First-principles data

r2SCAN + spin-orbit coupling predicts that electrons in the conduction band of MgZnSnF$_{6}$ (magnesium zinc tin fluoride) (P312) has a max. power factor/τ (T = 300 K) of 8.8 ×10¹⁰ W/(m K² s), a max. power factor/τ (T = 600 K) of 24 ×10¹⁰ W/(m K² s) and a max. power factor/τ (T = 900 K) of 39 ×10¹⁰ W/(m K² s). r2SCAN + spin-orbit coupling predicts that mobile holes (h⁺) in Y$_{2}$SnF$_{8}$ (yttrium tin fluoride) (C2/m) has a max. power factor/τ (T = 300 K) of 8.6 ×10¹⁰ W/(m K² s), a max. power factor/τ (T = 600 K) of 14 ×10¹⁰ W/(m K² s) and a max. power factor/τ (T = 900 K) of 18 ×10¹⁰ W/(m K² s). r2SCAN + spin-orbit coupling predicts that mobile holes (h⁺) in KNaMg$_{2}$Si$_{4}$O$_{10}$F$_{2}$ (C2/m) (remark: The holes are so heavy that they may hop rather than move in bands, which the calculation assumes) has a max. power factor/τ (T = 300 K) of 5.2 ×10¹⁰ W/(m K² s), a max. power factor/τ (T = 600 K) of 6.5 ×10¹⁰ W/(m K² s) and a max. power factor/τ (T = 900 K) of 8.5 ×10¹⁰ W/(m K² s). HSE06 + spin-orbit coupling predicts that holes in Na3AgO2 (Ibam) has a maximum PF/τ at 300 K with a Seebeck coefficient of at least 100 μV/K in magnitude of 6.2 ×10¹⁰ W/(m K² s).